Calculated properties

1. WInO4 [C2/m]: DFT (PBEsol) volume of the unit cell 286.0 Å³, number of formula units Z 4, volume per atom 11.92 Å³
2. calcite-type VBO3 [R-3c]: PBE+U volume of the unit cell (hexagonal axes) 278.1 Å³, number of formula units Z 6, volume per atom 9.270 Å³
3. NbPtPb [P-62m]: DFT (r2SCAN) volume of the unit cell (9 atoms) 171.7 Å³
4. RbLiPaS3 [P21/m]: r2SCAN+rVV10 volume of the unit cell (12 atoms) 325.0 Å³, volume per atom 27.08 Å³
5. Na3In2CoO6 [C2/m]: DFT (PBEsol) volume of the unit cell 274.7 Å³, number of atoms in the cell 24
6. face-centered cubic Ir: DFT (PBEsol) volume of the unit cell (4 atoms) 56.28 Å³
7. Cs4RbLiO2Se [P4/mmm]: DFT (r2SCAN) volume of the unit cell 317.1 Å³, number of atoms in the cell 9
8. TaNi6In [P4/mmm]: HISS volume of the unit cell 96.54 Å³, number of atoms in the cell 8
9. TiVGe [I4/mmm]: DFT (r2SCAN) volume of the unit cell (12 atoms) 180.6 Å³, volume per atom 15.05 Å³
10. TiTaRu2 [R-3m]: DFT (r2SCAN) volume of the unit cell (hexagonal axes) 361.9 Å³, number of formula units Z 6
11. In4Ga2N5As [P3m1]: DFT (r2SCAN) volume of the unit cell 189.9 Å³, number of formula units Z 1
12. In3Al3As2Sb4 [P3m1]: DFT (PBEsol) volume of the unit cell 356.9 Å³, number of atoms in the cell 12